Computed values

tetragonal Ga₂GeTe (I-42d) by HSE06 with independent particles, at long wavelengths -> long-wave birefringence by independent particles on HSE06's bands 0.019, long-wave refractive index by independent particles on HSE06's bands 3.38